Calculated properties

r2SCAN+rVV10 gives RbTl₃Br₄ (space group Pm3̄m) a cell volume (Z = 1) of 294.5 Å³. PET-OMat-S (machine-learned potential) predicts that Ti₆Zn₄AlCd (space group C2/m) has a cell volume of 389.1 Å³ and a number of formula units Z of 2. r2SCAN meta-GGA predicts that GaAl3BAs5 (space group R3m) has a cell volume (hexagonal axes) of 632.5 Å³ and a number of formula units Z of 3. r2SCAN meta-GGA gives sodium orthothioborate (space group C2/c) a cell volume of 569.5 Å³ and a number of atoms in the cell of 28. DFT (PBEsol) predicts that cesium pyrosulfate (space group P1) has a cell volume of 226.1 Å³ and a number of atoms in the cell of 11. GFN1-xTB (tight binding) predicts that ordered Si₀.₅Sn₀.₅ (space group Pmm2) has a cell volume (8 atoms) of 217.4 Å³. DFT (PBEsol) predicts that PdAuAgIn (space group P4₂/mmc) has a cell volume of 135.6 Å³ and a number of formula units Z of 2. MACE-MPA-0 (machine-learned potential) predicts that BaMgZn₂Al₂ (space group P3̄m1) has a cell volume (6 atoms) of 139.2 Å³.